BaLa2Zn3 in P4/mmm, No. 123
functional: HSE
density of states within about 0.2 eV of the Fermi level: 0.629 states/eV per atom